Computed values

crystal  symmetry  functional  elastic constant (C46) [GPa]
Ti2TeSe3  C2/m  r2SCAN+rVV10  -8.8